Computed values

At the r2SCAN+D4 level, trigonal TiZrTe4 (space group P-3m1) shows a magnetic moment of 0.00 μB per formula unit.
At the PBE level, tetragonal Pd2UGe2 (space group I4/mmm) shows a net magnetic moment of 0.00 μB per formula unit.